Calculated properties

[r²SCAN+rVV10 with HSE06 band edges] SiC2N4(100) on top of AlGaAs2(100) [zincblende (110)], coincidence cell 3: hole barrier from SiC2N4 into AlGaAs2 = -1.83 eV, electron barrier from AlGaAs2 into SiC2N4 = 1.99 eV
[r2SCAN] Sr3Mg6Zn5 (space group Pmmn): plasma frequency = 3.27 eV, square root of the mean-square Fermi velocity = 4.46 ×10⁵ m/s, bulk resistivity × electron mean free path = 22.5 ×10⁻¹⁶ Ω m², ωp,min = 2.43 eV, maximum plasma frequency = 4.17 eV, figure of merit ρλ along the optimal transport axis = 14.4 ×10⁻¹⁶ Ω m²